Calculated properties

DD-r2SCANH with spin-orbit coupling run on zircon-type hafnium silicate finished: offset of the lowest direct gap above the band gap computed with DD-r²SCANH = 0.40 eV
DD-r2SCANH with spin-orbit coupling run on orthorhombic BaHgS2 (Pmc2_1, #26) finished: offset of the lowest direct gap above the band gap computed with DD-r²SCANH = 0.07 eV
DD-r2SCANH run on tetragonal CaAl2SiN4 (I-42m, #121) finished: offset of the lowest direct gap above the band gap computed with DD-r²SCANH = 0.30 eV
DD-r2SCANH with spin-orbit coupling run on TeSeO4 (P21) finished: offset of the lowest direct gap above the band gap computed with DD-r²SCANH = 0.21 eV
DD-r2SCANH with spin-orbit coupling run on orthorhombic MgSiSbP (I2_12_12_1, #24) finished: offset of the lowest direct gap above the band gap computed with DD-r²SCANH = 0.00 eV
DD-r2SCANH with spin-orbit coupling run on orthorhombic Sr3PbSe4 (Cmcm, #63) finished: offset of the lowest direct gap above the band gap computed with DD-r²SCANH = 0.00 eV
DD-r2SCANH with spin-orbit coupling run on monoclinic Pb2Ti3O8 (C2/m, #12) finished: offset of the lowest direct gap above the band gap computed with DD-r²SCANH = 0.22 eV